Computed values

| Crystal | Space group | Method | Conventional cell volume (9 atoms) [Å³] |
|---|---|---|---|
| BaLaAgCl6 | P-6 | GGA-PBEsol | 224.7 |